compound  symmetry  case  theory  remark  result
K2ThSeS2  C2/m, monoclinic  v_Se, in the growth limit that most favours this defect  r2SCAN+rVV10 with HSE06 band edges  further charges may be stable  E_form at the VBM (q = +2) -3.29 eV; E_form at the VBM (q = +1) -1.40 eV; E_form at the VBM (q = 0) 1.61 eV
CaMg5P4  P-3m1  -  GGA-PBEsol  -  ε(0) 18
filled skutterudite SrRu4P12  -  -  r²SCAN  -  reflectivity (450 nm) 43 %; reflectivity (550 nm) 38 %; reflectivity (633 nm) 34 %; reflectivity (650 nm) 33 %
TiV3Ru4  Pmmm, orthorhombic  -  r²SCAN  -  Fermi-level DOS projected onto Ti 3d orbitals (per eV per Ti atom) 0.44; Fermi-level DOS projected onto V 3d orbitals (per eV per V atom) 1.52; Fermi-level DOS projected onto Ru 4d orbitals (per eV per Ru atom) 0.52